Simulation summary

Pd2Ni12CuAg [Cmmm] was studied in r²SCAN (remark: doubtful: two programs disagree under PBEsol), where its density of states N(E) averaged over approximately E_F ± 0.4 eV equals 1.101 states/eV per atom.

Pd2Pt8Ag [C2/m] was studied in HLE17, where its density of states N(E) averaged over approximately E_F ± 0.4 eV equals 1.362 states/eV per atom.

LaAg4 [I4/mmm] was studied in PBEsol, where its density of states N(E) averaged over approximately E_F ± 0.4 eV equals 0.433 states/eV per atom and its maximum phonon frequency at Γ (simulation cell) equals 205.0 cm^-1.

Within r²SCAN, lead at the aluminum position (next to 6 Al and 8 Ru) in Ru3CuAl4 [Pmmm] (1 in 16) is found to have a density of states N(E) averaged over approximately E_F ± 0.4 eV of 0.267 states/eV per atom.

Tellurium at the selenium position (site 1 of 3) in TaSn3S4Se4 [Pm] (1 in 8) was studied in r2SCAN+D3(BJ)+SOC, where its density of states N(E) averaged over approximately E_F ± 0.4 eV equals 0.231 states/eV per atom.

A neutral vanadium vacancy defect in V2Pd [Fd-3m] (24-atom cell) was studied in HSEsol (remark: doubtful: the average over energy may be far from the value at the Fermi level itself, and can even change the other way), where its density of states N(E) averaged over approximately E_F ± 0.4 eV equals 0.661 states/eV per atom.

A neutral Ba interstitial in Ba3Pt7Pd2 [C2/m] (36-atom cell) was studied in HSE06, where its density of states N(E) averaged over approximately E_F ± 0.4 eV equals 0.368 states/eV per atom.

HfVSe2S2 [P-3m1] (2 + 2 superlattice) was studied in rVV10, where its density of states N(E) averaged over approximately E_F ± 0.4 eV equals 0.536 states/eV per atom, its spin polarization near the Fermi level equals 74.90 % and its largest atomic spin magnetic moment equals 1.157 μ_B.

Within LDA, WNbRuNi [P-1] (remark: doubtful: the average over energy may be far from the value at the Fermi level itself, and can even change the other way) is found to have a density of states N(E) averaged over approximately E_F ± 0.4 eV of 0.770 states/eV per atom.

Within PBEsol, strontium at the yttrium position (next to 12 Ni and 4 Y) in Y3Ni8Ag [R3m] (1 in 9) is found to have a density of states N(E) averaged over approximately E_F ± 0.4 eV of 0.844 states/eV per atom.

Within HSE06, Nb9Pd25Au2 [C2] (far pair) is found to have a density of states N(E) averaged over approximately E_F ± 0.4 eV of 0.385 states/eV per atom.

Within LDA, VCrN [P-31m] (2 + 2 superlattice) is found to have a density of states N(E) averaged over approximately E_F ± 0.4 eV of 0.874 states/eV per atom.

Within PBEsol, Sn4Ge3Pb3 [R3m] is found to have a density of states N(E) averaged over approximately E_F ± 0.4 eV of 0.177 states/eV per atom and a maximum phonon frequency at Γ (simulation cell) of 207.6 cm^-1.

Gd3GaO [C222] was studied in r²SCAN, where its density of states N(E) averaged over approximately E_F ± 0.4 eV equals 0.538 states/eV per atom and its largest atomic spin magnetic moment equals 7.091 μ_B.

Within r²SCAN, CrFe4Rh [F-43m] is found to have a density of states N(E) averaged over approximately E_F ± 0.4 eV of 0.935 states/eV per atom, a spin polarization near the Fermi level of 40.77 % and a largest atomic spin magnetic moment of 3.208 μ_B.

A neutral gold vacancy defect (site 5 of 7) in MnAu14Ge [Amm2] (32-atom cell) was studied in HSE06, where its density of states N(E) averaged over approximately E_F ± 0.4 eV equals 0.284 states/eV per atom, its spin polarization near the Fermi level equals -2.91 % and its largest atomic spin magnetic moment equals 4.539 μ_B.

Within rev-vdW-DF2, ordered SnS0.2SeTe0.8 [P3m1] is found to have a density of states N(E) averaged over approximately E_F ± 0.4 eV of 0.390 states/eV per atom.

Hf3TaAl2C2 [P-6m2] was studied in PBEsol, where its density of states N(E) averaged over approximately E_F ± 0.4 eV equals 0.320 states/eV per atom and its energy relative to the P3m1 ordering equals 0.983 meV per atom.

Ta2V2C3 [P-1] was studied in optB88-vdW, where its density of states N(E) averaged over approximately E_F ± 0.4 eV equals 0.498 states/eV per atom.

Lithium at the gallium position in YPt6Ga [P4/mmm] (1 in 4) was studied in HISS, where its density of states N(E) averaged over approximately E_F ± 0.4 eV equals 0.511 states/eV per atom.

Iridium at the ruthenium position in CaRuGa2 [R-3m] (1 in 8) was studied in HSEsol, where its density of states N(E) averaged over approximately E_F ± 0.4 eV equals 0.368 states/eV per atom.

IrNi3Pt6Al2 [P3m1] was studied in AM05, where its density of states N(E) averaged over approximately E_F ± 0.4 eV equals 1.197 states/eV per atom.

ordered Ta0.75Nb0.25Pd2 [C2/m] was studied in PBEsol, where its density of states N(E) averaged over approximately E_F ± 0.4 eV equals 0.601 states/eV per atom.

Within HSE12s, Mg4BC [P-3m1] (P-3m1 order with 100% unlike pairs) is found to have a density of states N(E) averaged over approximately E_F ± 0.4 eV of 0.258 states/eV per atom.

Within LDA, oxygen at the carbon position in tetragonal yttrium dicarbide (1 in 16) is found to have a density of states N(E) averaged over approximately E_F ± 0.4 eV of 0.265 states/eV per atom.

Ga2AlN2Sb [P63mc] (at 1.5 GPa) was studied in r2SCAN+D3(BJ) (remark: doubtful), where its density of states N(E) averaged over approximately E_F ± 0.4 eV equals 0.178 states/eV per atom.

Within r²SCAN, Co substituting for Pt (site 1 of 3) in Sr2Pt4Ga3As [C222] (1 in 12) (remark: doubtful: the cells may differ in a second way, such as a distortion that only some of them made, so their differences needn't come from the stated change) is found to have a density of states N(E) averaged over approximately E_F ± 0.4 eV of 0.387 states/eV per atom.

Within r2SCAN+SOC, lead at the antimony position in Ni3Sb [Pm-3n] (1 in 8) is found to have a density of states N(E) averaged over approximately E_F ± 0.4 eV of 1.152 states/eV per atom.

Within HSE06, a neutral oxygen self-interstitial in HfNbTi2O8 [C222] (36-atom cell) is found to have a density of states N(E) averaged over approximately E_F ± 0.4 eV of 0.071 states/eV per atom, a spin polarization near the Fermi level of 74.72 %, a net spin magnetic moment per cell of 1 μ_B and a largest atomic spin magnetic moment of 0.303 μ_B.

NiAg2Cu5 [R3m] was studied in LDA, where its density of states N(E) averaged over approximately E_F ± 0.4 eV equals 0.499 states/eV per atom and its largest atomic spin magnetic moment equals 0.000 μ_B.

Within TM, CoPt7 [Fm-3m] (no spin) is found to have a density of states N(E) averaged over approximately E_F ± 0.4 eV of 1.722 states/eV per atom.

Pd4Mn5PtNi4 [Amm2] was studied in PBEsol (remark: not the ground state), where its density of states N(E) averaged over approximately E_F ± 0.4 eV equals 1.140 states/eV per atom, its spin polarization near the Fermi level equals -27.92 %, its largest atomic spin magnetic moment equals 3.816 μ_B and its energy of mixing ΔE_mix (reference states: Pd2Pt3Ni2 and Pd2Mn3Ni2, both in space group I4mm) equals -31.62 meV per atom.